Calculated properties

Calculations on chalcopyrite silver gallium telluride with PBE+D3 yield a unit cell volume (16 atoms) of 494.5 Å³ and a volume per atom of 30.91 Å³. With r²SCAN+rVV10, we obtain for BiDyK$_{2}$Se$_{4}$ (space group P2/m, #10) a unit cell volume of 233.5 Å³, a number of atoms in the cell of 8 and a volume per atom of 29.19 Å³. With PBEsol, we obtain for SrAl5 (space group F-43m) a unit-cell volume (Z = 4) of 493.2 Å³. With r2SCAN, we obtain for HfSnS4 (space group Imma) a cell volume V of 566.0 Å³ and a number of atoms in the cell of 24. Calculations on Hg$_{6}$S$_{5}$Se (space group P3m1, #156) with PET-MAD-S 1.6 (machine-learned potential) yield a volume of the conventional unit cell (Z = 1) of 320.7 Å³. With MACE-MPA-0 (machine-learned potential), we obtain for Hg$_{2}$CdMgS$_{4}$ (space group Pm, #6) a unit-cell volume of 207.2 Å³ and a number of formula units Z of 1. With PBEsol+D3, we obtain for Cs$_{3}$SO$_{4}$H (space group P$\bar{4}$3m, #215) a conventional cell volume of 200.3 Å³, a number of atoms in the cell of 9 and a volume per atom of 22.26 Å³. With AM05, we obtain for SiGe (space group P6$_{3}$/mmc, #194) a unit cell volume (4 atoms) of 69.67 Å³ and a volume per atom of 17.42 Å³. With r2SCAN, we obtain for AlZnCuY (space group R3m, #160) a unit cell volume (hexagonal axes, Z = 3) of 223.5 Å³. With r2SCAN, we obtain for HfAl$_{2}$CaO$_{6}$ (space group P4/mmm, #123) a volume of the unit cell of 96.74 Å³ and a number of atoms in the cell of 10. Calculations on AlIn$_{3}$N$_{4}$ (space group Cm, #8) with PET-OMat-S (machine-learned potential) yield a unit-cell volume (16 atoms) of 233.4 Å³. Calculations on Zn$_{3}$MgSeTe$_{3}$ (space group Amm2, #38) with PBEsol yield a volume of the unit cell (16 atoms) of 444.9 Å³. With r2SCAN, we obtain for Ti$_{2}$VHfN$_{4}$ (space group Cmmm, #65) a unit cell volume (Z = 2) of 157.5 Å³. Calculations on MoW$_{6}$Ta (space group P2/m, #10) with EAM (force field) yield a cell volume V (Z = 1) of 128.7 Å³. With r²SCAN+rVV10, we obtain for Bi$_{2}$Ag$_{2}$YbCa (space group P3m1, #156) a cell volume V of 154.7 Å³ and a number of formula units Z of 1. Calculations on GaLiGe (space group P6$_{3}$mc, #186) with PBE+D3(BJ) yield a unit cell volume (6 atoms) of 102.3 Å³. Calculations on CuY$_{2}$Ge$_{6}$ (space group Amm2, #38) with r2SCAN yield a unit cell volume of 349.4 Å³ and a number of atoms in the cell of 18. With PBEsol, we obtain for CuAl2-type dimolybdenum boride a unit-cell volume of 143.3 Å³ and a number of atoms in the cell of 12. With r2SCAN, we obtain for Rb$_{2}$KC$_{2}$O$_{6}$ (space group C2/m, #12) a volume of the unit cell (22 atoms) of 369.2 Å³. Calculations on C11H10BN2F3 (space group P1) with r²SCAN+rVV10 yield a volume of the unit cell of 267.8 Å³ and a number of formula units Z of 1. Calculations on RuNdAsO (space group P4/nmm, #129) with r2SCAN (remark: doubtful: the cell isn't fully relaxed) yield a cell volume V of 140.9 Å³ and a number of atoms in the cell of 8. Calculations on iron digermanide (FeGe$_{2}$) (space group P4$_{2}$/mnm, #136) with HSE06 yield a volume of the conventional unit cell of 96.75 Å³ and a number of atoms in the cell of 6. Calculations on B2 TiZn (space group Pm-3m) with r2SCAN yield a unit cell volume (Z = 1) of 30.47 Å³ and a volume per atom of 15.24 Å³. Calculations on Ti$_{3}$CN$_{2}$ (space group P$\bar{3}$m1, #164) with MS2 yield a volume of the conventional unit cell (Z = 2) of 116.5 Å³. With r²SCAN+D4, we obtain for beta-platinum(II) iodide a cell volume of 398.6 Å³, a number of atoms in the cell of 12 and a volume per atom of 33.22 Å³. With AM05, we obtain for Sr4SbAsBr2 (space group I-4m2) a volume of the conventional unit cell of 546.7 Å³ and a number of atoms in the cell of 16. With HSE06, we obtain for ZnGe$_{2}$(NH$_{3}$)$_{2}$(CH$_{3}$)$_{2}$SeS$_{3}$ (space group P1, #1) a unit cell volume (Z = 1) of 319.9 Å³. With PBEsol, we obtain for K$_{5}$Cl$_{4}$I (space group R$\bar{3}$m, #166) a unit cell volume (hexagonal axes) of 982.3 Å³ and a number of formula units Z of 3. With LDA, we obtain for ScSi2 (space group Cmcm) a conventional cell volume (12 atoms) of 190.1 Å³. Calculations on CsLiZnS2 (space group I-4m2) with WC yield a volume of the conventional unit cell of 223.4 Å³ and a number of atoms in the cell of 10. Calculations on La2Ru5B4 (space group Fmmm) with r2SCAN yield a unit cell volume of 632.7 Å³ and a number of formula units Z of 4. With HISS, we obtain for NbSi (space group P2$_{1}$3, #198) a volume of the unit cell (Z = 4) of 125.6 Å³.